{"formula": "BiGaO3", "sg": "Pmc21", "xc": "r2SCAN", "unit cell volume [Å³]": 128.6, "number of atoms in the cell": 10}
{"formula": "Ti4C5", "sg": "I4/m", "xc": "HSE06", "conventional cell volume [Å³]": 198.4, "number of atoms in the cell": 18, "volume per atom [Å³]": 11.02}
{"formula": "niobium", "xc": "LDA", "unit cell volume (2 atoms) [Å³]": 34.33}
{"formula": "Ba3LuSb2O9", "sg": "Immm", "xc": "PBE0", "unit cell volume (Z = 4) [Å³]": 887.4}
{"formula": "BeCd3Te4", "sg": "I-42m", "xc": "PBEsol", "cell volume V (16 atoms) [Å³]": 489.4}
{"formula": "Ti4Mo2Al3", "sg": "C2/m", "xc": "r2SCAN", "volume of the conventional unit cell (18 atoms) [Å³]": 287.5}
{"formula": "Mn2CoGa", "sg": "F-43m", "xc": "rSCAN", "cell volume [Å³]": 203.6, "number of formula units Z": 4}
{"formula": "Co3NiPd4", "sg": "R-3m", "xc": "SevenNet-0 (machine-learned potential)", "volume of the unit cell (hexagonal axes) [Å³]": 322.2, "number of atoms in the cell": 24}
{"formula": "HfIn2", "sg": "I41/amd", "xc": "SevenNet-l3i5 (machine-learned potential)", "unit cell volume (Z = 8) [Å³]": 532.4, "volume per atom [Å³]": 22.19}
{"formula": "gallium phosphide", "xc": "PBEsol+D3(BJ)", "unit cell volume (8 atoms) [Å³]": 161.0, "volume per atom [Å³]": 20.12}
{"formula": "Ca2LaNbO6", "sg": "C2/m", "xc": "r2SCAN", "volume of the unit cell [Å³]": 285.7, "number of formula units Z": 2}
{"formula": "Nb2SSe3", "sg": "P3m1", "xc": "GFN1-xTB (tight binding)", "cell volume [Å³]": 103.3, "number of formula units Z": 1}